Computed values

When tetragonal Nb2MnCo9 [P4/mmm, no. 123] is calculated with r2SCAN meta-GGA, the reflectivity at 450 nm is 63 %, the reflectivity at 550 nm is 62 %, the reflectivity at 633 nm is 62 % and the reflectivity at 650 nm is 62 %.
We ran r2SCAN meta-GGA on orthorhombic Sc2Pt [Pnma, no. 62] and found that its reflectivity at 450 nm is 38 %, its reflectivity at 550 nm is 49 %, its reflectivity at 633 nm is 53 % and its reflectivity at 650 nm is 53 %.
We ran r2SCAN meta-GGA on tetragonal TiPdPtCu [I-4m2, no. 119] and found that its reflectivity at 450 nm is 53 %, its reflectivity at 550 nm is 57 %, its reflectivity at 633 nm is 56 % and its reflectivity at 650 nm is 56 %.
We ran r2SCAN meta-GGA on BaIrSn5 [P4/mmm] and found that its reflectivity at 450 nm is 58 %, its reflectivity at 550 nm is 58 %, its reflectivity at 633 nm is 57 % and its reflectivity at 650 nm is 57 %.
We ran r2SCAN meta-GGA on tetragonal La2Pd4AlSn3 [P-4m2, no. 115] and found that its reflectivity at 450 nm is 37 %, its reflectivity at 550 nm is 52 %, its reflectivity at 633 nm is 53 % and its reflectivity at 650 nm is 54 %.
When LaPd4Ga2Al [R-3m] is calculated with r2SCAN meta-GGA, the reflectivity at 450 nm is 42 %, the reflectivity at 550 nm is 57 %, the reflectivity at 633 nm is 69 % and the reflectivity at 650 nm is 71 %.
When monoclinic V5Ru2 [C2/m, no. 12] is calculated with r2SCAN meta-GGA, the reflectivity at 450 nm is 61 %, the reflectivity at 550 nm is 59 %, the reflectivity at 633 nm is 60 % and the reflectivity at 650 nm is 60 %.
When rhombohedral YAu4GaAl2 [R-3m, no. 166] is calculated with r2SCAN meta-GGA, the reflectivity at 450 nm is 63 %, the reflectivity at 550 nm is 63 %, the reflectivity at 633 nm is 62 % and the reflectivity at 650 nm is 63 %.